DFT results

r2SCAN+rVV10 predicts that monoclinic Sr2AgBi2 (space group C2/m) has a compression modulus of 39 GPa.

r²SCAN gives Ca2Ir2Zn3Ga (space group Cm) a compression modulus of 56 GPa.